DFT results

Compound  Symmetry  Theory  Result
Tl2Ni3PtSe6  P-3m1  r2SCAN  principal component of the electric field gradient at the selenium site -10.3 ×10²¹ V/m²; ηQ(Se) 0.55
PtRuMnTa  Pmmm  r2SCAN  principal component of the electric field gradient at the tantalum site 5.03 ×10²¹ V/m²; absolute value of the nuclear quadrupole coupling constant of tantalum 385 MHz; highest pure quadrupole resonance frequency of tantalum 81.4 MHz; principal component of the electric field gradient at the manganese site 0.49 ×10²¹ V/m²
C13H9ClN4OS  P-1  r2SCAN+rVV10  principal component of the electric field gradient at the oxygen site 13.7 ×10²¹ V/m²; ηQ(O) 0.23; absolute value of the nuclear quadrupole coupling constant of oxygen 8.50 MHz; highest pure quadrupole resonance frequency of oxygen 2.52 MHz; principal component of the electric field gradient at the sulfur site -23.9 ×10²¹ V/m²; ηQ(S) 0.77
Al2CaI8  C2/m  r2SCAN+rVV10  principal component of the electric field gradient at the calcium site -0.70 ×10²¹ V/m²; ηQ(Ca) 0.64; absolute value of the nuclear quadrupole coupling constant of calcium 0.688 MHz; highest pure quadrupole resonance frequency of calcium 0.141 MHz; principal component of the electric field gradient at the aluminum site -1.02 ×10²¹ V/m²; ηQ(Al) 0.37
Sn4Ga5  I4/mmm  r2SCAN  principal component of the electric field gradient at the tin site -2.88 ×10²¹ V/m²; ηQ(Sn) 0.47
PtIr3Sr2As4  P-4m2  r2SCAN  principal component of the electric field gradient at the strontium site 0.37 ×10²¹ V/m²; ηQ(Sr) 0.71; absolute value of the nuclear quadrupole coupling constant of strontium 2.74 MHz; highest pure quadrupole resonance frequency of strontium 0.438 MHz
AcNaF4  P4/mmm  r2SCAN  principal component of the electric field gradient at the sodium site 0.26 ×10²¹ V/m²; ηQ(Na) 0.00; absolute value of the nuclear quadrupole coupling constant of sodium 0.643 MHz; highest pure quadrupole resonance frequency of sodium 0.321 MHz; principal component of the electric field gradient at the actinium site 5.94 ×10²¹ V/m²; ηQ(Ac) 0.00
In5Fe2Ti4  P2/m  r2SCAN  principal component of the electric field gradient at the iron site -3.40 ×10²¹ V/m²; ηQ(Fe) 0.23